Simulation summary

## monoclinic MnCaLiCl5 [C2/c, no. 15]
r²SCAN+U+rVV10 shifted to the HSE06 gap results
refractive index in the long-wavelength limit: 1.61
electronic contribution to the dielectric constant: 2.58
refractive index at 589 nm: 1.63
Δn (long-wavelength limit): 0.028
birefringence (λ = 589 nm): 0.030
Abbe number (νd): 43